Computed values

| Crystal | Space group | Functional | Result |
|---|---|---|---|
| Cu2HgGeTeS3 | Cm | DFT (r2SCAN) | cell volume V (Z = 2) 350.9 Å³; volume per atom 21.93 Å³ |
| BeZn3S4 | R3m | DFT-PBEsol | cell volume V (hexagonal axes, 24 atoms) 431.5 Å³ |
| Ru | - | PET-MAD-S 1.6 (machine-learned potential) | cell volume V 27.03 Å³; number of atoms in the cell 2 |
| Pb5SSe3Te | R3m | DFT-PBEsol | cell volume V (hexagonal axes) 862.8 Å³; number of formula units Z 3 |
| Hg2Zn2S3Se | Cm | hybrid DFT (HSE06) | cell volume V 378.1 Å³; number of formula units Z 2; volume per atom 23.63 Å³ |
| W2MoS3Se3 | Cm | PET-OMat-S+D3(BJ) (machine-learned potential) | cell volume V (Z = 2) 337.9 Å³; volume per atom 18.77 Å³ |
| ScGaB2N4 | Amm2 | DFT (LDA) | cell volume V 140.4 Å³; number of atoms in the cell 16 |
| K2CoI4 | P2_1/m | r2SCAN+rVV10 | cell volume V (Z = 2) 551.5 Å³ |
| Ga5As5H5I2BrCl2 | Pmn2_1 | HSE06+D3 | cell volume V (Z = 2) 905.6 Å³ |
| TiZrCN | P4mm | DFT-PBEsol | cell volume V 88.34 Å³; number of atoms in the cell 8 |
| SrSc2TiS6 | P-3m1 | DFT (r2SCAN) | cell volume V (Z = 1) 228.6 Å³; volume per atom 22.86 Å³ |
| Li3MgNi4O8 | C2/m | DFT (r2SCAN) | cell volume V (Z = 2) 274.2 Å³; volume per atom 8.570 Å³ |